{"compound": "SrZrN2", "space_group": "R-3m", "method": "DFT (r2SCAN)", "formation energy per atom [eV atom⁻¹]": -1.56}